DFT results

## GaGeSe [R-3m], start: r²SCAN
G0W0@r2SCAN results
least direct gap by G0W0 from r2SCAN: 1.17 eV
excess of the least direct gap over the band gap by G0W0 from r2SCAN: 0.00 eV